Li2TiV3O8 in R-3m, no. 166 / r2SCAN+U / average Bader charge of Li: 0.90 e / average Bader charge of Ti: 2.34 e / average Bader charge of V: 2.02 e / average Bader charge of O: -1.28 e
La2YSi2 in P4/mbm, no. 127 / r²SCAN / average Bader charge of La: 1.28 e / average Bader charge of Y: 1.21 e / average Bader charge of Si: -1.88 e
LaPtAl2 in Cmcm / r²SCAN / average Bader charge of La: 1.43 e / average Bader charge of Pt: -3.87 e / average Bader charge of Al: 1.22 e
La2RhSe in Cmcm, no. 63 / r2SCAN+rVV10 / average Bader charge of La: 1.44 e / average Bader charge of Rh: -1.52 e / average Bader charge of Se: -1.37 e
Ba3Ag4Sn2 in C2/m, no. 12 / r²SCAN / average Bader charge of Ba: 1.30 e / average Bader charge of Ag: -0.58 e / average Bader charge of Sn: -0.79 e
CrFe7Al4 in P-3m1 / r²SCAN / average Bader charge of Cr: 0.35 e / average Bader charge of Fe: -0.80 e / average Bader charge of Al: 1.31 e
LaY2RhAl3Si2 in Amm2, no. 38 / r²SCAN / average Bader charge of La: 1.30 e / average Bader charge of Y: 1.60 e / average Bader charge of Rh: -3.10 e / average Bader charge of Al: 0.98 e / average Bader charge of Si: -2.17 e
Sc2Mn3Si in P6_3/mmc, no. 194 / r²SCAN / average Bader charge of Sc: 1.44 e / average Bader charge of Mn: -0.50 e / average Bader charge of Si: -1.37 e
Sr2CaPd in Pnma, no. 62 / r²SCAN / average Bader charge of Sr: 1.05 e / average Bader charge of Ca: 0.62 e / average Bader charge of Pd: -2.71 e
CaAu4Cd2 in I4/mmm / r²SCAN / average Bader charge of Ca: 1.49 e / average Bader charge of Au: -0.62 e / average Bader charge of Cd: 0.50 e
NiCrV4O12 in P1 / r2SCAN+U / average Bader charge of Ni: 1.42 e / average Bader charge of Cr: 1.95 e / average Bader charge of V: 2.28 e / average Bader charge of O: -1.04 e
TiTa2Nb in Fm-3m, no. 225 / r²SCAN / average Bader charge of Ti: 0.99 e / average Bader charge of Ta: -0.42 e / average Bader charge of Nb: -0.16 e
CaCuZnGa2 in I-4m2, no. 119 / r²SCAN / average Bader charge of Ca: 1.40 e / average Bader charge of Cu: -0.38 e / average Bader charge of Zn: -0.16 e / average Bader charge of Ga: -0.43 e
Li3Mg2NbO6 in Fddd, no. 70 / r²SCAN / average Bader charge of Li: 0.90 e / average Bader charge of Mg: 1.75 e / average Bader charge of Nb: 2.84 e / average Bader charge of O: -1.51 e
Mn3Rh4Sn in I4/mmm, no. 139 / r²SCAN / average Bader charge of Mn: 0.84 e / average Bader charge of Rh: -0.80 e / average Bader charge of Sn: 0.68 e
Pd3Pt in I4/mmm, no. 139 / r²SCAN / average Bader charge of Pd: 0.07 e / average Bader charge of Pt: -0.21 e
Y2Rh4Ge3Sb in P-4m2, no. 115 / r²SCAN / average Bader charge of Y: 1.80 e / average Bader charge of Rh: -0.94 e / average Bader charge of Ge: -0.01 e / average Bader charge of Sb: 0.20 e
CaCu2 in C2/m, no. 12 / r²SCAN / average Bader charge of Ca: 1.34 e / average Bader charge of Cu: -0.67 e
C9H9CrNO7 in Cc, no. 9 / r2SCAN+rVV10 / average Bader charge of N: -1.12 e / average Bader charge of H: 0.14 e / average Bader charge of Cr: 1.30 e / average Bader charge of C: 0.78 e / average Bader charge of O: -1.21 e
ZnCrAs2O7 in P2_1/c, no. 14 / r2SCAN+U / average Bader charge of Zn: 1.46 e / average Bader charge of Cr: 1.54 e / average Bader charge of As: 2.86 e / average Bader charge of O: -1.25 e
Hf4GaSiC2 in P-6m2, no. 187 / r²SCAN / average Bader charge of Hf: 1.70 e / average Bader charge of Ga: -1.11 e / average Bader charge of Si: -1.21 e / average Bader charge of C: -2.23 e
Cs2Zn4V4O15 in C2/c / r²SCAN / average Bader charge of Cs: 0.91 e / average Bader charge of Zn: 1.39 e / average Bader charge of V: 2.26 e / average Bader charge of O: -1.10 e
Ba5Si2Te in I4/mcm / r²SCAN / average Bader charge of Ba: 1.02 e / average Bader charge of Si: -1.73 e / average Bader charge of Te: -1.56 e
Y4AgO7 in C2/m, no. 12 / r²SCAN / average Bader charge of Ag: 0.84 e / average Bader charge of Y: 2.21 e / average Bader charge of O: -1.38 e